First-principles data

Boltzmann equation in r2SCAN gives GeO2 (space group Pbca) (temperature: 500) a κ_l,avg (500 K, phonon BTE, r2SCAN) of 11.96 W/m-K, a lowest directional κ_L at 500 K (r2SCAN, phonon BTE) of 11.57 W/m-K, a κ_L anisotropy (max/min) at 500 K from the r²SCAN phonon BTE of 1.05, a mean relative spectral width of the phonon modes at 500 K from Boltzmann transport theory at the r²SCAN level of 1.92 % and a fractional contribution of intermode tunnelling to κ_ph at T = 500 K from the phonon Boltzmann equation in r2SCAN of 6.92 %.